Calculated properties

[MACE-MPA-0 (machine-learned potential)] lithium tetraselenophosphate (Pmn21): volume = 24.2 Å³/atom
[HSE06] TlPSSe2 (Immm): volume = 29.3 Å³/atom
[r2SCAN+U] Nb2Fe2BaO9 (Fmm2): volume = 14.3 Å³/atom
[PBEsol] Hg2CdMgS4 (P4mm): volume = 19.7 Å³/atom